DFT results

Crystal & Space group & Method & Result \\
\hline
WMoO5 & Amm2 & PET-OMat-S (machine-learned potential) & unit cell volume (Z = 2) 197.1 Å³; volume per atom 14.08 Å³ \\
CaHgTl & P-6m2 & GGA-PBEsol & volume of the conventional unit cell (Z = 1) 77.40 Å³; volume per atom 25.80 Å³ \\
Ga3Ge3Mo2Te7 & P312 & r²SCAN+rVV10 & volume of the unit cell 836.7 Å³; number of atoms in the cell 30 \\
trizinc dinitride (Zn3N2) & R-3c & r²SCAN & conventional cell volume (hexagonal axes, Z = 6) 337.5 Å³; volume per atom 11.25 Å³ \\